First-principles data

r2SCAN+rVV10 gives Zn3BeSe4 [P-43m] a volume of 21.0 Å^3/atom.
r2SCAN gives amorphous B52Si48 oxynitride with 25% N (remark: a learned potential made the glass) a zero-frequency dielectric constant of 4.57.
r2SCAN gives ScRh3Al2 [P-3m1] a density of electronic states at ε_F of 0.17 per eV per atom.
r2SCAN predicts that Ca26Hg(O2)27 [I4/mmm] has a theoretical bandgap energy of 1.73 eV.
r2SCAN+rVV10 with HSE06 band edges predicts that monolayer MoSSe (Se side down) on ZrN(100) (remark: this method failed a lab check: a barrier's change between two contacts, against spectra) has an electron injection barrier of 0.32 eV and a hole injection barrier of 1.627 eV.
r2SCAN+rVV10 gives C4H12F6N10Si [P-1] a theoretical smallest direct gap of 4.49 eV.
HSE06 gives H_i in ordered AgInSe0.5S1.5 [C2] a donor level (+/0) above E_v of 1.33 eV and a donor level (+/0) below E_c of 0.02 eV.
r2SCAN+U gives Tl2AgUBr8 [P2/m] a spacing between the uppermost valence band and the next one of like spin of 0.07 eV.
LDA predicts that ordered Mg0.5Hg0.5SnS2 [P2/m] has a theoretical bandgap energy of 0.00 eV.
r2SCAN predicts that Sc2TaIr5B2 [P4/mbm] has a density of states at the Fermi level with spin-orbit coupling of 0.30 per eV per atom and an atomization energy per atom with SOC of 6.85 eV/atom.
r2SCAN with HSE06 band edges predicts that F_O in Ca2PdO4 [Pbam] (Wyckoff position 4h (0.13, 0.8, 0.5), chemical potentials set by the host's decomposition phases) (remark: further charges may be stable) has a midgap formation energy of 0.79 eV.
r2SCAN with HSE06 band edges gives C_O in yavapaiite-type BaGe(PO4)2 [C2/m] (8j position, fractional coordinates 0.02, 0.25, 0.32, at the defect's most favourable allowed chemical potentials) (remark: further charges may be stable) a formation energy in the 0 charge state with the Fermi level at the valence band maximum of 4.64 eV, a formation energy in the -1 charge state with the Fermi level at the valence band maximum of 8.23 eV and a formation energy in the -2 charge state with the Fermi level at the valence band maximum of 13.45 eV.
HSE06 gives v_Se⁰ (site 2 of 4) in TaMo3Se4Te4 [P1] (24-atom host supercell) a near-Fermi-level density of states (DOS, window half-width ≈ 0.4 eV) of 0.089 states/eV per atom.
HSE06 predicts that Ge on La's site next to Hf on La's site in hexagonal La2O3 [P-3m1] (remark: the host may rearrange around Ge_La–Hf_La(0)) has a net spin magnetic moment m_s at defect charge 0 of 0 μB.
r2SCAN gives TiNi5Al2 [I4/mmm] a CIELAB lightness of 83, a redness (a*) of 4, a colour coordinate b* of 2 and a chroma in the CIE L*a*b* colour space of 5.
r2SCAN gives PrVO4 [I41/amd] (at 300 K) a Λ_median of heat-carrying phonons of 46 nm, a κ-weighted median phonon speed of 3.6 km/s and a thermal-conductivity-weighted median phonon lifetime of 12 ps.
r2SCAN gives TiSn(PO4)2 [P21/m] (evaluated at temperature T = 600 K) an a-axis lattice thermal conductivity of 1.7 W/(m·K), a phonon thermal conductivity along b of 2.1 W/(m·K) and a lattice part of the thermal conductivity along c of 1.3 W/(m·K).
r2SCAN predicts that Zr10CdZn9Sn5 [Cm] (no spin) has a formation enthalpy of -0.41 eV/atom.
r2SCAN+rVV10 predicts that C5H4NO3PSn [P21/c] has a splitting of the top two valence bands of 0.00 eV.
r2SCAN gives ScTa2O6 [P321] a density of states at the Fermi level with spin-orbit coupling of 0.35 per eV per atom and an atomization energy per atom with SOC of 7.19 eV/atom.
r2SCAN predicts that ZnPd2PtO6 [Cmmm] has a Pt a-axis RMS displacement at 298 K of 0.051 Å, an rms vibrational amplitude of Pt in the b direction at 298 K of 0.050 Å, a √⟨u_c²⟩ of Pt at 298 K of 0.062 Å, an O a-axis RMS displacement at 298 K of 0.068 Å, an rms vibrational amplitude of O in the b direction at 298 K of 0.071 Å and a √⟨u_c²⟩ of O at 298 K of 0.074 Å.
PET-OMAD-S (machine-learned potential) predicts that AgTeSe4(110) [P2/c] (7.9 Å slab) has an E_surf of 0.11 J/m2.
r2SCAN predicts that Ti3AlN [Cmcm] has a volume of 13.8 Å^3/atom.
r2SCAN predicts that Sc3RhGa5 [Amm2] has a ħω_p (intraband, unscreened) of 2.67 eV, a lowest of the three principal unscreened plasma energies of 1.98 eV, a lowest plasmon energy of 14.78 eV, a solar absorptivity of the opaque material of 45 %, a visible light transmission (VLT) through a 10 nm film of 20 % and a width of the hyperbolic region of 0.00 eV.